Calculated properties

- RuMn2Ti3 [P4/mmm, no. 123]: r²SCAN interband part of Im ε(ω) at a photon energy of 0.5 eV 66, interband part of Im ε(ω) at a photon energy of 0.75 eV 50, interband part of Im ε(ω) at a photon energy of 1 eV 33, interband part of Im ε(ω) at a photon energy of 1.25 eV 25, interband part of Im ε(ω) at a photon energy of 1.5 eV 24, interband part of Im ε(ω) at a photon energy of 2 eV 21
- PaCu2Li2Te4 [C2/m, no. 12]: r2SCAN+rVV10 occupied Te 5s band centre relative to the VBM -11.70 eV, 5p orbital population per Te atom (occupied states) 4.6, occupied Te 5p band centre relative to the VBM -3.28 eV
- Zn2PtMgAc [Imm2, no. 44]: r²SCAN interband part of Im ε(ω) at a photon energy of 3 eV 9.1, interband part of Im ε(ω) at a photon energy of 5 eV 4.2
- BiBaO3 [C2/m, no. 12]: r²SCAN 2p orbital population per O atom (occupied states) 5.1, oxygen 2p band centre (filled states only, Fermi level at zero) -2.73 eV